Calculated properties

monoclinic Na$_4$CoO$_3$ [Cc, No. 9] was studied in r2SCAN+U, where its volume of the unit cell (Z = 4) equals 464.0 Å³.
Within DFT-r2SCAN, orthorhombic RbSnBi [C222$_1$, No. 20] is found to have a volume of the unit cell of 955.7 Å³ and a number of formula units Z of 8.
CsSrBr3 [R-3] was studied in DFT-HSE06, where its volume of the unit cell (hexagonal axes) equals 1375 Å³ and its number of atoms in the cell equals 30.
Within PET-OMAD-S (machine-learned potential), tetragonal Ag$_2$HgSbTe$_4$ [I$\bar{4}$2m, No. 121] is found to have a volume of the unit cell (Z = 2) of 539.2 Å³ and a volume per atom of 33.70 Å³.